bismuth indium telluride (Bi4InTe7) (P-3m1), (0001) slab, Te-terminated, with Bi, Te and In beneath and, on the other side, Te-terminated, with Bi, Te and Bi beneath; r2SCAN+rVV10; mean surface excess energy per unit area 0.16 J/m²; cleavage energy Ecl 20.0 meV Å⁻²; tensile surface stress averaged over both faces and all in-plane directions 0.2 N/m